Simulation summary

[RPBE] Mn2C [P-31m], (11-21) surface, slab: large: DFT-RPBE adsorption energy E_ads of H = -0.84 eV
[RPBE] Ta8Au3C4 [P-3m1], (0001) surface, slab: large: DFT-RPBE adsorption energy E_ads of H = 0.21 eV